Calculated properties

formula; symmetry; method; result
YPuI4; P2/m; r2SCAN+rVV10; "energy above the convex hull 51 meV per atom; crystal binding energy relative to isolated atoms 3.71 eV per atom; D(EF) 0.57 per eV per atom; band-structure Sommerfeld coefficient γ_band 8.10 mJ/(mol K²); volumetric mass density 6.22 g cm⁻³; formation energy with SOC -1.345 eV per atom"
TaNiZn; Pmma; r2SCAN meta-GGA; "energy above the convex hull 70 meV per atom; crystal binding energy relative to isolated atoms 4.86 eV per atom; D(EF) 0.44 per eV per atom; band-structure Sommerfeld coefficient γ_band 3.09 mJ/(mol K²); volumetric mass density 12.17 g cm⁻³; formation energy with SOC -0.170 eV per atom"
NbFe6Ge6; P6/mmm; r2SCAN meta-GGA; "energy above the convex hull 11 meV per atom; crystal binding energy relative to isolated atoms 4.55 eV per atom; D(EF) 0.49 per eV per atom; band-structure Sommerfeld coefficient γ_band 15.1 mJ/(mol K²); volumetric mass density 8.11 g cm⁻³"
Fe4Ir2InSi; P-4m2; r2SCAN meta-GGA; "energy above the convex hull 106 meV per atom; crystal binding energy relative to isolated atoms 5.19 eV per atom; D(EF) 0.54 per eV per atom; band-structure Sommerfeld coefficient γ_band 10.16 mJ/(mol K²); volumetric mass density 11.57 g cm⁻³; formation energy with SOC -0.187 eV per atom"